r²SCANh run on TlTaF6 (#13) finished: total spin moment = 0.00 μB per formula unit
r2SCAN run on KSrTaO4 (#107) finished: total spin moment = 0.00 μB per formula unit
PBEsol+SOC run on Ba2Mn2AlIn5 (I4/mmm) (remark: not the ground state) finished: total spin moment = 2.89 μB per formula unit
r2SCAN run on PtO (P42/mmc) finished: total spin moment = 0.00 μB per formula unit
r2SCAN run on YRu2Ge2 (I4/mmm) finished: total spin moment = 0.00 μB per formula unit
r2SCAN run on Na3Pd3Hg2 (#122) finished: total spin moment = 0.00 μB per formula unit
HSE06 run on Ruddlesden-Popper distrontium stannate (#139) finished: total spin moment = 0.00 μB per formula unit
PBEsol+SOC run on RhC4N2H4Br2 (#65) (remark: another spin order may be lower) finished: total spin moment = 0.89 μB per formula unit
r²SCAN+rVV10 run on Be4TeSe3 (#160) finished: total spin moment = 0.00 μB per formula unit
r²SCAN+rVV10 run on Sc3Bi2Te (#12) finished: total spin moment = 0.00 μB per formula unit
r²SCAN+rVV10 run on Si4Te3Se (#13) finished: total spin moment = 0.00 μB per formula unit
r²SCAN+rVV10 run on Ga5As5H5IBr4 (#8) finished: total spin moment = 0.00 μB per formula unit
optB88-vdW run on manganese(II) titanate-II (remark: not the ground state) finished: total spin moment = 5.0 μB per formula unit
PBEsol run on Zr2MnNi2 (#71) (remark: other calculations of this phase find no net moment) finished: total spin moment = 2.31 μB per formula unit
r2SCAN run on AuGaAl (#216) finished: total spin moment = 0.00 μB per formula unit
r2SCAN run on Ca3Ag2Ge (#164) finished: total spin moment = 0.00 μB per formula unit
r²SCAN+U run on CoAl2BO6 (#62) finished: total spin moment = 0.00 μB per formula unit
r²SCAN+U run on LiZn2CoMn2O8 (C2221) (remark: the magnetic order is undecided) finished: total spin moment = 6.00 μB per formula unit
r²SCAN+rVV10 run on LiBiCl4 (#88) finished: total spin moment = 0.00 μB per formula unit
r²SCAN+rVV10 run on Rb2BeGeTe2Se2 (#15) finished: total spin moment = 0.00 μB per formula unit
r2SCAN run on Sc2FeCo5Si2 (P4/mbm) finished: total spin moment = 7.0 μB per formula unit
AM05 run on FeZnPb2O6 (R3) (remark: other calculations of this phase find no net moment) finished: total spin moment = 4.11 μB per formula unit
r2SCAN run on GdCuGaGe24Si32P5 (#1) (remark: the magnetic order is undecided) finished: total spin moment = 7.00 μB per formula unit
r²SCAN+rVV10 run on YZrNbN3 (#160) finished: total spin moment = 0.00 μB per formula unit